| formula | symmetry | method | result |
|---|---|---|---|
| AgIn | Amm2 | DFT (r2SCAN) | volume of the conventional unit cell 264.7 Å³; number of atoms in the cell 12 |
| La$_2$Lu$_2$PSbBi$_2$ | P2/m | DFT-PBEsol | unit cell volume 235.3 Å³; number of atoms in the cell 8; volume per atom 29.41 Å³ |
| Mg2AgGaS4 | I-42m | DFT-PBEsol | volume of the unit cell (16 atoms) 347.8 Å³ |
| In$_6$P$_4$SbAs | Pm | GFN1-xTB (tight binding) | volume of the unit cell (Z = 1) 334.4 Å³ |